ordered Rb$_{0.5}$K$_{0.5}$LiSe (P4mm), +1.5% isotropic strain within the (110) plane by DFT (LDA) (remark: without LO-TO splitting) => highest zone-center phonon 369 cm⁻¹
Ga$_3$AlBAs$_5$ (R3m), cell parameters taken from Ga$_3$AlBP$_5$ by DFT (r2SCAN) (remark: without LO-TO splitting) => highest zone-center phonon 690 cm⁻¹
benitoite-type BaSi$_4$O$_9$ by hybrid DFT (HSE06) => theoretical band gap 6.2 eV
CoNi$_2$Sb (P4/mmm), neutral interstitial C atom, 32-atom simulation cell, with respect to the elemental phases by DFT (LDA) (remark: doubtful: it includes the strain energy of another functional's geometry) => formation energy -0.1 eV